[DFT (r2SCAN)] KSr3Mg4Rh2 (Pm): unit cell volume = 330.8 Å³, number of formula units Z = 1
[DFT (r2SCAN)] Sc3Al5N8 (Pm): unit cell volume = 188.4 Å³, number of formula units Z = 1
[DFT (r2SCAN)] ZnZrF6 (P-31c): unit cell volume = 218.1 Å³, number of atoms in the cell = 16
[hybrid DFT (HSE06)] rock-salt SrTe (Fm-3m): unit cell volume (Z = 4) = 300.2 Å³, volume per atom = 37.53 Å³
[HSE06+D3] K2BaGe2Te2O12 (P-3): unit cell volume = 272.8 Å³, number of formula units Z = 1
[DFT-LDA] TiSeTe (P3m1): unit cell volume = 68.96 Å³, number of atoms in the cell = 3
[SevenNet-l3i5 (machine-learned potential)] cubic BaSnO3: unit cell volume (5 atoms) = 73.43 Å³, volume per atom = 14.69 Å³
[SevenNet-0 (machine-learned potential)] BaSrScTiO6 (F-43m): unit cell volume (40 atoms) = 541.9 Å³